Calculated properties

Task: estimate the DFT-PBEsol result for tetragonal NaLaHf2O6 (space group P4/mmm, no. 123).
Answer: volume of the conventional unit cell (Z = 1) 134.1 Å³ and volume per atom 13.41 Å³

Q: What does Stillinger-Weber (force field) give for rhombohedral CdHgSe2 (space group R3m, no. 160)?
A: The conventional cell volume (hexagonal axes) is 334.9 Å³ and the number of formula units Z is 3.

Q: What does DFT-PBEsol give for orthorhombic Ba4PdAu3 (space group Pmm2, no. 25)?
A: The unit-cell volume (Z = 1) is 249.4 Å³ and the volume per atom is 31.17 Å³.

Task: estimate the r²SCAN+rVV10 result for LiNiIn4 (space group I4/mcm).
Answer: unit cell volume (Z = 4) 471.4 Å³ and volume per atom 19.64 Å³

Task: estimate the SevenNet-0 (machine-learned potential) result for CdZn2Al2O6 (space group R3m).
Answer: volume of the conventional unit cell (hexagonal axes, 33 atoms) 379.8 Å³

Q: What does DFT (LDA) give for CsZnScF6 (space group P312)?
A: The unit-cell volume (Z = 1) is 157.6 Å³ and the volume per atom is 17.51 Å³.

Q: What does PET-OMat-S (machine-learned potential) give for trigonal Al6N5P (space group P3m1, no. 156)?
A: The unit-cell volume is 142.6 Å³, the number of atoms in the cell is 12 and the volume per atom is 11.88 Å³.

Q: What does rev-vdW-DF2 give for 2H-WSe2?
A: The cell volume (6 atoms) is 124.2 Å³ and the volume per atom is 20.70 Å³.

Task: estimate the B3PW91 result for rhombohedral ScInGaCrO6 (space group R3, no. 146).
Answer: volume of the unit cell (hexagonal axes) 329.5 Å³ and number of formula units Z 3

Task: estimate the DFT-r2SCAN result for orthorhombic Mg3Pt2In (space group Cmmm, no. 65).
Answer: unit cell volume (Z = 2) 207.7 Å³

Q: What does vdW-DF-cx give for rhombohedral Bi2SnTe4 (space group R-3m, no. 166)?
A: The unit cell volume (hexagonal axes, Z = 3) is 697.6 Å³.

Task: estimate the SevenNet-l3i5 (machine-learned potential) result for orthorhombic BaCu2Si (space group Pmmn, no. 59).
Answer: cell volume 170.9 Å³ and number of formula units Z 2

Q: What does DFT-r2SCAN give for monoclinic AlHfBO5 (space group C2/m, no. 12)?
A: The volume of the unit cell is 307.8 Å³ and the number of atoms in the cell is 32.

Q: What does DFT-PBEsol give for body-centered cubic V?
A: The unit-cell volume is 25.93 Å³ and the number of atoms in the cell is 2.

Task: estimate the r²SCAN+rVV10 result for triclinic Zr2WO7 (space group P1, no. 1).
Answer: cell volume V 965.6 Å³, number of formula units Z 8 and volume per atom 12.07 Å³

Task: estimate the PET-OMat-S (machine-learned potential) result for BaSrCa2Pt (space group P4/mmm).
Answer: cell volume (5 atoms) 203.6 Å³